Calculated properties

Ba2Ag2TeSeF2 in P4mm | r2SCAN | formation energy -2.23 eV atom⁻¹
In₂GeTe in I4̄2d, #122, (110) facet, top layer In, then GeTe, from the bulk band edges | r²SCAN+rVV10 | surface ionization potential (IP) 4.81 eV